In2(SO4)3·5H2O (P-1) by r²SCAN+rVV10 => effective mass of electrons 0.64 m0
Sc2WO6 (P42/mnm, #136) by r²SCAN => effective mass of electrons 2.40 m0
Na3CrH6 (C2/m) by TM => effective mass of electrons 0.84 m0
ZnCrPa2O8 (C2/m, #12) by r²SCAN => effective mass of electrons 11.00 m0
Rb2PdSeS (C2/m, #12) by SCAN+rVV10 (remark: doubtful) => effective mass of electrons 0.72 m0
mercury tungstate (I41/a, #88) by N12 => effective mass of electrons 0.57 m0
Rb2IrTe3O12 (C2/m, #12) by r²SCAN => effective mass of electrons 1.50 m0
CdZn4S2Se3 (Imm2), -3% biaxial strain in the (100) plane, other dimensions held by PBEsol+D3(BJ) => effective mass of electrons 0.14 m0
Zr3S2Se4 (R3, #146) by r²SCAN+D3(BJ) => effective mass of electrons 0.58 m0
Cs2PdAt2Cl4 (I4/mmm, #139) by r²SCAN+rVV10 => effective mass of electrons 0.23 m0
Cu2NiTaO6 (P1) by r²SCAN+U => effective mass of electrons 5.40 m0
Cd2Zn2Se3Te (C2), +1% biaxial strain in the (001) plane, other dimensions held by mBEEF => effective mass of electrons 0.11 m0
KSnMoF6 (P3, #143) by r²SCAN+U => effective mass of electrons 1.00 m0
LaMgB3O7 (Cmme, #67) by r²SCAN => effective mass of electrons 3.10 m0
C15H10CsNO4 (P21, #4) by r²SCAN+rVV10 => effective mass of electrons 19.00 m0
ZnC4H4Se3S (P1, #1) by GGA-PBEsol (remark: doubtful: two programs disagree under PBEsol) => effective mass of electrons 1.39 m0
Ca3Ga2P4 (C2/c) by GGA-PBEsol => effective mass of electrons 0.38 m0
Li2TeO3 (P-1) by r²SCAN+rVV10 => effective mass of electrons 1.00 m0
Ag2RhV2S6 (P-1, #2) by r²SCAN => effective mass of electrons 3.90 m0
BaGe2Te3 (P-3m1, #164) by r²SCAN => effective mass of electrons 0.33 m0
Dy2GeO5 (C2/c, #15) by r²SCAN => effective mass of electrons 0.45 m0
KRh(SeO4)2 (R-3, #148) by r²SCAN => effective mass of electrons 4.20 m0
Cs2RbMgBr5 (Immm, #71) by r²SCAN+rVV10 => effective mass of electrons 0.40 m0
Rb2PbO3 (Cmc21) by r²SCAN => effective mass of electrons 0.51 m0
Ca4SbBr5 (C2/m, #12), -1.5% uniaxial strain along [010] by HSE => effective mass of electrons 0.46 m0
LiTl(IO3)4 (P-1, #2) by r²SCAN+rVV10 => effective mass of electrons 1.40 m0
Pb3CdSe4 (R-3m, #166) by r²SCAN+rVV10 => effective mass of electrons 0.22 m0
Ba2(CN2)Cl2 (C2/m, #12) by r²SCAN+rVV10 => effective mass of electrons 0.68 m0
Cu2ICl3 (Pm, #6) by r²SCAN+rVV10 => effective mass of electrons 9.70 m0
Sr3SSe2 (P-3m1) by GGA-PBEsol => effective mass of electrons 0.38 m0
HgZn4SeTe4 (Cm) by GLLB-SC => effective mass of electrons 0.07 m0
Cs2Sc2PaTe6 (C2/m) by r²SCAN+rVV10 => effective mass of electrons 1.30 m0